Computed values

* Cd4MgS5 [I-4m2]: PET-MAD-S 1.6+D3(BJ) (machine-learned potential) unit-cell volume (20 atoms) 488.3 Å³
* Hf2ZrC3 (hafnium zirconium carbide) [Immm, No. 71]: GGA-PBEsol unit cell volume 149.2 Å³, number of formula units Z 2
* A15 elemental tantalum: EAM (force field) unit cell volume 146.6 Å³, number of atoms in the cell 8
* NiBe7C2 [I4/mmm]: r²SCAN unit-cell volume 295.2 Å³, number of atoms in the cell 40, volume per atom 7.380 Å³